Crystal & Symmetry & Theory & Result \\
\hline
Cs$_{2}$TaO$_{2}$ClF$_{4}$ & #36 & r2SCAN+rVV10 & volume of the unit cell 846.4 Å³; number of atoms in the cell 40 \\
AlGa$_{2}$SbAs$_{2}$ & #21 & BEEF-vdW & volume of the unit cell 512.7 Å³; number of formula units Z 4; volume per atom 21.36 Å³ \\
Cu$_{2}$Sr$_{3}$F$_{12}$ & #230 & DFT (r2SCAN) & unit cell volume (136 atoms) 2048 Å³ \\
AlAuTi & #189 & MACE-MPA-0 (machine-learned potential) & unit cell volume (9 atoms) 150.7 Å³ \\
A15 AlMo$_{3}$ & - & PET-OMAD-S (machine-learned potential) & unit cell volume (Z = 2) 119.0 Å³ \\
Na3Bi & Fm-3m & r2SCAN+rVV10 & unit cell volume (Z = 4) 429.3 Å³ \\
Ni$_{4}$Y$_{3}$Si$_{4}$ & #71 & MACE-MPA-0 (machine-learned potential) & unit-cell volume 356.8 Å³; number of atoms in the cell 22; volume per atom 16.22 Å³ \\
Al$_{3}$B$_{5}$P$_{8}$ & #156 & r2SCAN+D3(BJ) & cell volume 233.3 Å³; number of formula units Z 1 \\
Ti3Fe & Pm-3n & EAM (force field) & unit-cell volume (Z = 2) 130.3 Å³ \\
ScBaTe$_{2}$F & #123 & r2SCAN+rVV10 & cell volume 139.9 Å³; number of atoms in the cell 5 \\
cubic spinel cobalt ferrite & - & hybrid DFT (HSE06) & conventional cell volume (56 atoms) 599.2 Å³ \\
Sb$_{2}$GaP$_{2}$As & #8 & PBE+D3(BJ) & cell volume V (24 atoms) 640.7 Å³; volume per atom 26.70 Å³ \\
Pd2AuAl & P4/mmm & DFT (PBEsol) & cell volume V (4 atoms) 59.28 Å³ \\
NbLu$_{2}$LiO$_{6}$ & #14 & DFT (PBEsol) & volume of the conventional unit cell 228.2 Å³; number of atoms in the cell 20 \\
Ni$_{4}$Rh & #139 & rVV10 & unit cell volume (10 atoms) 119.0 Å³; volume per atom 11.90 Å³ \\
bismuth(III) telluride & #166 & PBE+D3(BJ) & unit cell volume (hexagonal axes) 504.6 Å³; number of atoms in the cell 15 \\
SnGeSe$_{2}$ & #26 & DFT (PBE) & unit cell volume 210.8 Å³; number of formula units Z 2; volume per atom 26.35 Å³ \\
Ba4Ni & Pm-3m & MS-B86bl & volume of the conventional unit cell (5 atoms) 261.2 Å³ \\
wurtzite magnesium telluride & #186 & DFT (r2SCAN) & volume of the conventional unit cell (4 atoms) 135.3 Å³; volume per atom 33.81 Å³ \\
InPt$_{2}$Eu$_{2}$ & #15 & DFT (r2SCAN) & unit cell volume 476.2 Å³; number of atoms in the cell 20; volume per atom 23.81 Å³ \\
Mo$_{3}$S$_{2}$Te$_{4}$ & #156 & rVV10 & unit cell volume 212.6 Å³; number of formula units Z 1; volume per atom 23.62 Å³ \\
Ga$_{2}$Hg$_{3}$S$_{2}$Br$_{4}$ & #58 & r2SCAN+rVV10 & cell volume (22 atoms) 619.3 Å³; volume per atom 28.15 Å³ \\
PbNa$_{2}$SiSe$_{4}$ & #121 & PET-OMat-S (machine-learned potential) & cell volume V (16 atoms) 448.3 Å³ \\
MnCa$_{5}$O$_{6}$ & #12 & r2SCAN+U & unit-cell volume (Z = 2) 318.7 Å³ \\
AlZnAuTi & #216 & HSE03+SOC & unit cell volume 253.6 Å³; number of formula units Z 4; volume per atom 15.85 Å³ \\
TcAuF$_{7}$ & #2 & r2SCAN+rVV10 & volume of the conventional unit cell (18 atoms) 257.6 Å³; volume per atom 14.31 Å³ \\
MgHgGeSiAsP3 & P1 & r2SCAN+rVV10 & unit cell volume 176.1 Å³; number of atoms in the cell 8 \\
B2 RuGa & Pm-3m & PET-OMAD-S (machine-learned potential) & volume of the unit cell 26.68 Å³; number of atoms in the cell 2; volume per atom 13.34 Å³ \\
germanium(IV) selenide & #205 & rev-vdW-DF2 & unit-cell volume 302.5 Å³; number of atoms in the cell 12 \\
PdV$_{2}$Ta$_{3}$ & #65 & optPBE-vdW & unit cell volume 194.4 Å³; number of formula units Z 2; volume per atom 16.20 Å³ \\
Ca$_{2}$PI & #156 & SCAN & unit cell volume (Z = 1) 131.2 Å³ \\
SiP & R-3m & vdW-DF2 & unit cell volume (hexagonal axes) 270.3 Å³; number of atoms in the cell 12 \\